First-principles data

hybrid DFT (HSE06) run on monoclinic MnCu2SnTe3Se [Cm] (remark: another spin order may be lower) finished: magnetic moment = 5.00 μB/formula unit
revTPSS run on Cu12Sb4S13 [I-43m] finished: magnetic moment = 1.58 μB/formula unit